Calculated properties

| formula | symmetry | case | method | remark | result | experimental value |
|---|---|---|---|---|---|---|
| Nd2Cu2Cd | Cmmm | - | r²SCAN | - | absorption cross section per particle volume (C_abs/V) for a small sphere immersed in water, 400 to 700 nm 24 μm²/μm³; absorption cross section per particle volume (C_abs/V) for a small sphere immersed in water, 700 to 1350 nm 5.3 μm²/μm³ | - |
| SnSe2 on ZrS2 | - | - | r2SCAN+rVV10 | - | interlayer binding energy 13.2 meV/Å²; interlayer distance 3.41 Å; interface dipole -0.0802 eV | - |
| C2H6SeSCl2 | P21 | - | r2SCAN and r2SCAN+rVV10 | - | ion-clamped dielectric constant 3.50; ionic permittivity 3.55; real part of the refractive index 1.87; linear birefringence 0.284; normal-incidence reflectivity from ε_∞ 0.092; α_el 18.0 Å³ per formula unit | - |
| Ba3Y2TcO9 | P-3m1, #164 | - | HSE06 | - | calculated E_g (direct) 1.49 eV | - |
| half-Heusler TiPtGe | F-43m | -1.5% biaxial strain in the (110) plane | evGW0@r2SCAN | - | calculated minimum direct energy gap 2.339 eV | - |
| 2H-SiC | P63mc | start: r²SCAN | GW (G0W0@r2SCAN) | - | calculated E_gap 3.51 eV | band gap = 3.3 eV (2H, 298 K, indirect, approximate) |
| Ag3NbTe2Se2 | Cmm2 | - | r2SCAN and r2SCAN+rVV10 | - | ion-clamped dielectric constant 6.40; ionic permittivity 0.44; real part of the refractive index 2.53; linear birefringence 0.076; normal-incidence reflectivity from ε_∞ 0.188; α_el 37.0 Å³ per formula unit | - |
| ScIn3S6 | R-3 | - | revTPSS | doubtful: it includes the strain energy of another functional's geometry | enthalpy of formation -0.92 eV per atom | - |
| SrYSe2 | R-3m, #166 | - | r2SCAN+rVV10 | - | zz component of the Se electric-field-gradient tensor in its principal axis system -0.22 ×10²¹ V/m²; EFG asymmetry parameter η at the Se site 0.00 | - |
| AlPdAu6 | I4/mmm, #139 | - | PBEsol | - | enthalpy of formation -0.22 eV per atom | - |
| IrSnTe4 | P2/m, #10 | - | BEEF-vdW | - | electronic DOS in a window of about ±0.2 eV centered on the Fermi energy 0.429 states/eV per atom | - |
| La3Si6N11 | P4bm | (110) surface, ending in half a plane of La over 2 N, from the bulk band edges | HSE06 | - | valence band maximum below the vacuum level 3.85 eV | - |